r²SCAN+U run on NiAsO4 (P21/c) finished: magnetic moment per atom = 0.17 μB/atom
r²SCAN+rVV10 run on Pt3In2Sb (Cmcm) finished: magnetic moment per atom = 0.00 μB/atom
r²SCAN+rVV10 run on (C2H6)(CH4)(HCl)2(PBrF2) (P1) finished: magnetic moment per atom = 0.00 μB/atom
r²SCAN+U run on GdFeGeO5 (Pbam) finished: magnetic moment per atom = 0.00 μB/atom